{"formula": "FeCo5", "sg": "P4/mmm", "case": "(110) surface, 3.5 Å film", "xc": "PBEsol+DMFT", "largest lasting moment of a d shell in the paramagnet [μB]": 2.604, "largest instantaneous moment of a d shell [μB]": 2.807}
{"formula": "tetragonal V2MoO6", "sg": "P42/mnm", "xc": "PBEsol+DMFT", "largest lasting moment of a d shell in the paramagnet [μB]": 0.574, "largest instantaneous moment of a d shell [μB]": 1.649, "mass enhancement of the quasiparticles": 1.719}
{"formula": "tetragonal Sr2Ag2NiO2Se2", "sg": "I4/mmm", "case": "(100) surface, 4.0 Å slab", "xc": "PBEsol+DMFT", "largest lasting moment of a d shell in the paramagnet [μB]": 0.976, "largest instantaneous moment of a d shell [μB]": 1.065}
{"formula": "tetragonal Ba2MnSeO6", "sg": "P4/mmm", "xc": "PBEsol+DMFT", "remark": "not the ground state", "largest lasting moment of a d shell in the paramagnet [μB]": 3.331, "largest instantaneous moment of a d shell [μB]": 3.515}
{"formula": "tetragonal HfPdHg2", "sg": "P4/mmm", "xc": "PBEsol+DMFT", "largest lasting moment of a d shell in the paramagnet [μB]": 0.017, "largest instantaneous moment of a d shell [μB]": 0.709, "mass enhancement of the quasiparticles": 1.006}
{"formula": "Sc4TiAs5", "case": "(100) slab, approximately 8 Å thick, {310} in cubic notation, with magnesium replacing the outermost scandium", "xc": "PBEsol+DMFT", "largest lasting moment of a d shell in the paramagnet [μB]": 0.051, "largest instantaneous moment of a d shell [μB]": 1.550, "mass enhancement of the quasiparticles": 1.031}
{"formula": "NbRu2In", "sg": "R-3m", "case": "on the lattice of CrRu2In", "xc": "PBEsol+DMFT", "largest lasting moment of a d shell in the paramagnet [μB]": 0.050, "largest instantaneous moment of a d shell [μB]": 1.647}
{"formula": "orthorhombic Na2VI3F", "sg": "Immm", "xc": "PBEsol+DMFT", "largest lasting moment of a d shell in the paramagnet [μB]": 2.982, "largest instantaneous moment of a d shell [μB]": 3.042}